Simulation summary

lithium iron fluoride (Li2FeF6) (P42/mnm) by HSE06 (remark: with a line 84% as strong at 195 cm⁻¹) => ν (strongest IR line, HSE06) 258 cm⁻¹